{"formula": "Sr2SnTiO6", "sg": "I4/m", "xc": "PET-MAD-S 1.6 (machine-learned potential)", "unit cell volume (20 atoms) [Å³]": 252.1}